First-principles data

Within r2SCAN, ScLa3O6 (Cmc21) is found to have a conventional cell volume (Z = 4) of 652.0 Å³.

Within HSE06, Ti3Mg2Bi4PbO15 (P1) is found to have a cell volume (25 atoms) of 343.8 Å³.